Calculated properties

Calculations on Cl2Zn (P42/nmc) with hybrid DFT (HSE06) yield a computed monolayer band gap of 5.96 eV.
With r2SCAN+rVV10, we obtain for cubic NbO(100) deposited on monoclinic BiS2(10-1) (remark: this method failed a lab check: work of separation) an interfacial work of separation of 2.55 J m-2.
Calculations on a (001)-oriented Ta2W surface (I4/mmm) (film 9.8 angstroms in thickness) with mBEEF yield a vacuum work function of 3.9 eV.
With DFT (PBEsol), we obtain for ordered Mg0.75Cd0.25S (R-3m) a wavenumber of the lowest-lying optical phonon at the Brillouin zone centre (negative if imaginary) of 82.57 cm⁻¹, a ⟨ε∞⟩ of 6.271, a static refractive index n(0) averaged over directions of 2.504 and a double refraction (ne − no) of -0.007.